First-principles data

| Formula | Space group | Case | measured | Functional | Remark | Result |
|---|---|---|---|---|---|---|
| orthorhombic Rb2LiAlBi2 | #72 | holes in the valence band | - | r2SCAN + SOC | The undoped crystal's own electrons and holes change the coefficient by 10 μV/K or more up to 10¹⁸ per cm³ at 600 K and up to 10¹⁹ at 900 K, and the second set's often at heavier doping and lower temperature too. Those values hang on the gap, and on giving electrons and holes the same relaxation time. r2SCAN usually makes a gap too narrow. HSE06 gives these bands a gap of 0.55 eV | S (900 K, doping 1e+18 cm⁻³) 79 μV K⁻¹; S (900 K, doping 1e+19 cm⁻³) 321 μV K⁻¹; S (900 K, doping 1e+20 cm⁻³) 177 μV K⁻¹; S (900 K, doping 1e+21 cm⁻³) 72 μV K⁻¹ |
| rhombohedral MgSi(BO3)2 | #148 | - | - | DFT (r2SCAN) | - | B-site Vzz 2.92 ×10²¹ V/m²; boron electric field gradient (EFG) asymmetry parameter 0.00; B quadrupolar coupling constant CQ (absolute value) 2.87 MHz; highest pure quadrupole resonance frequency of boron 1.43 MHz; O-site Vzz -8.43 ×10²¹ V/m²; oxygen electric field gradient (EFG) asymmetry parameter 0.89 |
| InGaSe2Te | Cm | - | - | rVV10 | - | frequency of the lowest Γ-point optical mode (negative values denote imaginary frequencies) 12.26 cm⁻¹ |
| glassy In13Ge19Se68 | - | - | - | r2SCAN with HSE06's shift | a learned potential made the glass | index of refraction at 1550 nm 2.661 |
| trigonal Zr3Br4Cl2 | #156 | - | - | r2SCAN+rVV10 | - | n-type DOS effective mass 2.4 m_0; CB effective density of states at 300 K 9e+19 cm^-3; spacing of the two lowest CBs 0.04 eV; mh* 0.70 m_0; effective hole mass for density of states calculations 1.6 m_0; Nv at 300 K 5e+19 cm^-3 |
| ordered W0.5Mo0.5S1.5Se0.5 | - | 2D form | - | r2SCAN+SOC | doubtful | EA 4.23 eV |
| tetragonal MgHf2Sn | #123 | - | - | HSE12s | - | mean atomic volume 21.0 Å³/atom |
| trigonal ordered Mg0.2Hg0.8S | #156 | uniaxial [1-100] strain of -2% | - | MACE-MPA-0 (machine-learned potential) | - | mean atomic volume 26.1 Å³/atom |
| monoclinic Ca3ScAlSiS8 | #7 | - | - | hybrid DFT (HSE06) | - | calculated band gap 3.78 eV |
| Na2TaBiO6 | R3 | +1.6% biaxial strain in the (10-10) plane, other dimensions held | - | DFT (PBEsol) | - | frequency of the lowest Γ-point optical mode (negative values denote imaginary frequencies) 52.42 cm⁻¹; mean electronic dielectric constant ε∞ 6.348; long-wavelength index of refraction (isotropic average) 2.519 |
| hexagonal W3Ru3Cd | #187 | - | - | DFT (r2SCAN) | - | calculated band gap 0.00 eV |
| monoclinic Sc6Zr2N | #15 | - | - | DFT (r2SCAN) | - | Zr-site Vzz -1.70 ×10²¹ V/m²; zirconium electric field gradient (EFG) asymmetry parameter 0.96; Zr quadrupolar coupling constant CQ (absolute value) 7.25 MHz; highest pure quadrupole resonance frequency of zirconium 1.93 MHz; N-site Vzz -0.34 ×10²¹ V/m²; nitrogen electric field gradient (EFG) asymmetry parameter 0.92 |
| monoclinic IrV2S4 | #12 | - | - | DFT (r2SCAN) | - | net magnetic moment μ 0.00 Bohr magnetons per atom |
| tetragonal MgHf6In | #123 | - | - | DFT (r2SCAN) | - | In quadrupolar coupling constant CQ (absolute value) 20.4 MHz; highest pure quadrupole resonance frequency of indium 3.41 MHz |
| orthorhombic CsLi2BS3 | #62 | - | - | DFT (r2SCAN) | - | rms displacement of Cs along the a axis at 298 K 0.191 Å; RMS atomic displacement (Cs, b axis, 298 K) 0.175 Å; u_rms of Cs along c at 298 K 0.165 Å; rms displacement of Li along the a axis at 298 K 0.146 Å; RMS atomic displacement (Li, b axis, 298 K) 0.148 Å; u_rms of Li along c at 298 K 0.152 Å |
| orthorhombic La3Mg2Co | #65 | - | - | DFT (r2SCAN) | - | Mg-site Vzz 0.97 ×10²¹ V/m²; magnesium electric field gradient (EFG) asymmetry parameter 0.78; Mg quadrupolar coupling constant CQ (absolute value) 4.68 MHz; highest pure quadrupole resonance frequency of magnesium 1.28 MHz; Co-site Vzz 4.06 ×10²¹ V/m²; cobalt electric field gradient (EFG) asymmetry parameter 0.02 |
| rhombohedral Al7P6As | #160 | - | - | DFT (PBEsol) | - | ΔHf -0.56 eV per atom |
| tetragonal Ag3IrO4 | #91 | - | - | DFT (r2SCAN) | - | absolute value of the spin moment μS at the Ir site (SOC included) 0.57 μB |
| reedmergnerite (NaSi3BO8) | - | - | - | DFT (r2SCAN) | - | effective electron mass at 10° to the c direction 0.50 m_0; conduction-band effective mass 14° off the ac-plane normal 0.52 m_0; conduction-band effective mass at 20° from [1−10] 0.53 m_0 |
| tetragonal Ni9In2Ga | #123 | - | - | DFT (r2SCAN) | - | log-log slope of magnetic moment versus volume 1.25; incompressibility K 181 GPa |
| triclinic DyPSe3S | #2 | H interstitial (H_i), at the chemical potential limit most favorable to the defect | - | r2SCAN+rVV10 with HSE06 band edges | further charges may be stable | formation energy for EF in the middle of the band gap 1.17 eV |
| rhombohedral Ag2Ta4O11 | #167 | - | - | Meep, on r2SCAN with the gap of HSE06 | - | metalens zone efficiency at 633 nm 42.2 % |
| tetragonal La3Pd2Si2N3 | #139 | - | - | DFT (r2SCAN) | - | mean atoms-in-molecules (AIM) charge on La 1.75 e; mean atoms-in-molecules (AIM) charge on Pd -0.79 e; mean atoms-in-molecules (AIM) charge on Si 1.19 e; mean atoms-in-molecules (AIM) charge on N -2.01 e |
| VNi2Pt | I4/mmm | - | - | DFT (r2SCAN) | - | N(EF) 0.66 per eV per atom |
| PrErH2Cl4 | P-6m2 | interstitial H | - | r2SCAN+rVV10 with HSE06 band edges | 4f levels left out | (+/-) thermodynamic transition level above the valence band edge 3.49 eV; (+/-) thermodynamic transition level below the conduction band edge 1.51 eV |
| MgCdS2 | Cmmm | - | - | r2SCAN+rVV10 | - | mean atomic volume 24.8 Å³/atom |
| gallium mononitride | - | temperature: 300 | thermal conductivity = 2 W/(cm K) (approximate) | Boltzmann equation in r2SCAN | - | direction-averaged lattice contribution to the thermal conductivity at 300 K from Boltzmann transport theory at the r2SCAN level 230.40 W/mK; lowest directional κL at 300 K (r2SCAN) 229.8 W/mK; anisotropy factor κ_lat(max)/κ_lat(min) at T = 300 K from the BTE with the r2SCAN meta-GGA 1.01; mean fractional phonon linewidth at T = 300 K from r²SCAN Boltzmann transport calculations 0.17 %; proportion of κL due to wave-like phonon tunnelling at 300 K (Boltzmann equation, r2SCAN) 0.02 % |
| glassy Ge27As29Te44 | - | - | - | r2SCAN+rVV10 | a learned potential made the glass | density ρ 5.230 g/cm3; modulus of elasticity 24.411 GPa; average coordination number 2.840; mean bond distance 2.601 Å; formation energy 0.071 eV per atom |
| monoclinic Ba4LaRu3O12 | #12 | - | - | DFT (r2SCAN) | - | E above hull 3 meV per atom; energy of cohesion 5.60 eV per atom; density ρ 6.45 g/cm3 |
| hexagonal LaNi2Pt3 | #191 | - | - | DFT (r2SCAN) | - | resistivity × MFP, worst axis 14.5 ×10⁻¹⁶ Ω m² |
| R3m MoS2(0001) on Pnma SrCaGe(001) | - | - | - | r2SCAN+rVV10 | - | ideal work of separation (W_sep) 0.773 J m-2; shortest interatomic distance across the interface 2.87 Å; interface dipole barrier 2.16 eV |
| alpha-Al2O3 | R-3c | N on O's site next to interstitial Cu | - | hybrid DFT (HSE06) | the host may rearrange around N_O–Cu_i(-2); shallow levels aren't counted | lowest stable charge state q_min -2 e |